Fr2CuAsCl6 in Fm-3m by r2SCAN+rVV10 -> field gradient Vzz (Fr) 0.00 ×10²¹ V/m², field gradient Vzz (Cu) 0.00 ×10²¹ V/m², field gradient Vzz (As) 0.00 ×10²¹ V/m², field gradient Vzz (Cl) 17.9 ×10²¹ V/m², field gradient's asymmetry (Cl) 0.00, quadrupole coupling size (Cl) 35.4 MHz
C4H17N8O4PS2 in P-1, triclinic by r2SCAN+rVV10 -> field gradient Vzz (P) 0.54 ×10²¹ V/m², field gradient's asymmetry (P) 0.80